Calculations on Pt3Se6Te2Zr (P3m1) with r²SCAN+D3(BJ) yield a density of 8.406 g/cm3, a mean nearest-neighbor separation of 2.599 angstrom, a lattice parameter a of 3.819 angstrom, a lattice parameter c of 21.98 angstrom and a mean Zr-site bond distance (CN = 6) of 2.702 angstrom.

When Ag2MoO4 (Fd-3m) is measured, the density is 6.18 g/cm³ (cubic, 298 K). Calculations on Ag2MoO4 (Fd-3m) with r²SCAN yield a density of 6.20 g/cm3, a formation energy ΔE_cp relative to the most competing phases of -24 meV atom⁻¹ and a cohesive energy of 4.54 eV atom⁻¹.

Calculations on silver aluminum gallium sulfide (Ag3AlGa2S6) (P31c) with HSE yield a density of 5.043 g/cm3, a mean nearest-neighbor separation of 2.420 angstrom, a lattice parameter a of 6.155 angstrom and a lattice parameter c of 13.70 angstrom.

With r²SCAN, we obtain for Bi2Ge2O7 (C2/m) a density of 6.91 g/cm3, a formation energy ΔE_cp relative to the most competing phases of 48 meV atom⁻¹ and a cohesive energy of 4.51 eV atom⁻¹.

Experiment gives P4O10 (phase not stated) a density of 2300 kg/m³ (298 K) and a cohesive energy of 1612.8 kcal/mol (298 K, crystalline, thermochemical). Calculations on P4O10 (phosphoric anhydride) (I-43m) (without spin polarization) with r²SCAN yield a density of 1.95 g/cm3 and a cohesive energy of 5.07 eV atom⁻¹.

With r²SCAN, we obtain for As3Cd2PSi2 (C2) a density of 4.80 g/cm3, a formation energy ΔE_cp relative to the most competing phases of 3 meV atom⁻¹ and a cohesive energy of 3.16 eV atom⁻¹.

With r²SCAN, we obtain for yttrium indium nitride (YIn7N8) (Cm) a density of 6.56 g/cm3, a formation energy ΔE_cp relative to the most competing phases of 41 meV atom⁻¹ and a cohesive energy of 3.99 eV atom⁻¹.

Calculations on Cu2FeAlO4 (P-3m1) with r²SCAN+U yield a density of 5.33 g/cm3 and a formation energy ΔE_cp relative to the most competing phases of 25 meV atom⁻¹.